First-principles data

Calculations on τ-MnAl with DFT-r2SCAN yield a V/N of 13.5 Å3/atom.
With DFT-PBEsol, we obtain for WNi7 [P-6m2] a lowest optical-branch frequency at the BZ center (negative for an imaginary mode) of 113.2 1/cm.
Calculations on Mo5Al22 [Fdd2] with DFT-r2SCAN yield an elastic constant C44 of 91.7 GPa, an elastic constant C55 of 105 GPa and an elastic constant C66 of 101 GPa.
Calculations on In3Al2P3As2 [R3m] (-3.6% biaxial strain in the (0001) plane, other dimensions held) with DFT-PBEsol yield an average electron effective mass of 0.34 m_e.
With r2SCAN+rVV10, we obtain for Au₂SnSb [R3̄m] (+1.5% equibiaxial strain in (112̄0)) a V/N of 22.9 Å3/atom.
Calculations on Cs₂RbIF₆ [P1̄] with DFT-HSE06 yield a theoretical band gap of 4.89 eV.
Calculations on CaFe2Si2 [I4/mmm] (-3% uniaxial strain along [001], other dimensions held) with SOGGA11 yield a DOS within ~0.2 eV of E_F of 0.967 states/eV per atom and a largest atomic spin magnetic moment of 0.000 μB.
Calculations on ScZrFe [C2/m] with DFT-r2SCAN yield a density of electronic states at ε_F of 0.82 per eV per atom.
With DFT-HSE06, we obtain for a random alloy of Sb2S2.688Se0.312 [Pnma] a bandgap to the lowest conduction state at the zone-edge wave vector (0.5, 0, 0) of 2.00 eV and a band gap from the valence band maximum to the conduction band edge near k = (0.04, 0.28, 0.01) of 2.06 eV.
With HSE06+D3, we obtain for Sb₂Te₂S [R3̄m] a V/N of 27.6 Å3/atom.
Calculations on the 119Sn Mössbauer spectrum of CaAg3Sn3 [R-3] with DFT-r2SCAN yield a Sn Mössbauer isomer shift with respect to CaSnO₃ or SnO₂ of 2.27 mm/s, a Mössbauer quadrupole splitting of tin of -0.92 mm/s, a V_zz(Sn) of 10.0 ×10²¹ V/m² and an electric field gradient asymmetry η at the tin nucleus of 0.80.
Calculations on Pm-3m LuPd(110) on Pn-3m Ag2O(110) with r2SCAN+rVV10 yield a d_min (film–substrate) of 2.05 Å and an interface dipole barrier of -0.36 eV.
With r2SCAN+rVV10, we obtain for Ca2ZnBiSb [Cmc21] an elastic constant C44 of 16.8 GPa, an elastic constant C55 of 32.9 GPa and an elastic constant C66 of 39.3 GPa.
Calculations on Y2Au3GaAl4 [P-4m2] with DFT-r2SCAN yield a V_zz(Y) of 4.50 ×10²¹ V/m², an electric field gradient asymmetry η at the yttrium nucleus of 0.28, a V_zz(Ga) of -7.36 ×10²¹ V/m², an electric field gradient asymmetry η at the gallium nucleus of 0.00, an absolute value of the nuclear quadrupole coupling constant of gallium of 30.4 MHz and a highest nuclear quadrupole resonance frequency of gallium of 15.2 MHz.
Calculations on Cu2SnCl6 [R3] (+1.5% biaxial strain in the (0001) plane) with rVV10 yield a lowest optical-branch frequency at the BZ center (negative for an imaginary mode) of 62.13 1/cm.
With DFT-r2SCAN, we obtain for Cr₄Mn₅Al [P4/mmm] a 3d-projected local density of states at the Fermi level per eV per chromium atom of 0.80, a 3d-projected local density of states at the Fermi level per eV per manganese atom of 0.31 and a 3p-projected local density of states at the Fermi level per eV per aluminum atom of 0.20.
Calculations on ThCN [C2/m] with DFT-r2SCAN yield a hole Fröhlich coupling constant of 1.73, an E_bind of the hole polaron of 109 meV, a hole-polaron mass m_pol of 1.6 m_e and a mean polar LO phonon energy of 63 meV.
Calculations on LaIr [R3̄m] with HSEsol yield a lowest optical-branch frequency at the BZ center (negative for an imaginary mode) of 59.83 1/cm.
With r2SCAN+rVV10, we obtain for the (3 1 3̄) facet of AgCd₂InSe₄ [Cm] a γ_surf of 0.45 J/m2.
Calculations on HgI3 [C2] with r2SCAN+rVV10 yield a V/N of 40.4 Å3/atom.
Calculations on the (0 1 0) facet of Ca₂MgSb₂ [Cmc2₁] (terminated by Ca over Sb) with r2SCAN+rVV10 yield a γ_surf of 0.80 J/m2.
Calculations on interstitial H in Cd3SiO5 [P4/nmm] (in the growth that favours it most) with r2SCAN with HSE06 band edges yield a formation energy in the +1 charge state with the Fermi level at the valence band maximum of -2.06 eV and a formation energy in the 0 charge state with the Fermi level at the valence band maximum of 0.44 eV.
With BEEF-vdW, we obtain for Cu₃RhAl₄ [Cmmm] a V/N of 13.5 Å3/atom.
With DFT-r2SCAN, we obtain for the (1 1 2) facet of WCoB [Pnma] (spin-paired calculation) a γ_surf of 3.49 J/m2.